DFT results

Q: What does MACE-MPA-0 (machine-learned potential) give for triclinic copper(II) hexafluorotitanate (CuTiF6) [P-1, No. 2]?
A: The unit cell volume (8 atoms) is 117.4 Å³.

Q: What does PET-OMat-S (machine-learned potential) give for orthorhombic hafnium titanium niobium nitride HfTi2NbN4 [Pmm2, No. 25]?
A: The unit cell volume is 83.99 Å³ and the number of formula units Z is 1.

Q: What does SevenNet-l3i5 (machine-learned potential) give for trigonal Ag3BrH5Li3 [P3m1, No. 156] (remark: doubtful: it relaxed to a cell whose proportions differ from the given one's by over 8%)?
A: The unit cell volume is 146.6 Å³ and the number of formula units Z is 1.

Q: What does DFT-r2SCAN give for monoclinic lanthanum aluminum oxide (LaAlO3) [C2/c, No. 15]?
A: The volume of the unit cell is 888.6 Å³ and the number of atoms in the cell is 60.